HSE06+SOC predicts that holes in PbSb2O6-type CaSb2O6 (P-31m) (remark: The holes are so heavy that they may hop rather than move in bands, which the calculation assumes) has a Seebeck coefficient at 600 K (doping 1e+18 per cm³) of 861 μV/K, a Seebeck coefficient at 600 K (doping 1e+19 per cm³) of 663 μV/K, a Seebeck coefficient at 600 K (doping 1e+20 per cm³) of 465 μV/K and a Seebeck coefficient at 600 K (doping 1e+21 per cm³) of 270 μV/K.
r2SCAN+SOC gives p-type transport in wurtzite-derived zinc titanium nitride a Seebeck coefficient at 600 K (doping 1e+18 per cm³) of 779 μV/K, a Seebeck coefficient at 600 K (doping 1e+19 per cm³) of 581 μV/K, a Seebeck coefficient at 600 K (doping 1e+20 per cm³) of 383 μV/K and a Seebeck coefficient at 600 K (doping 1e+21 per cm³) of 193 μV/K.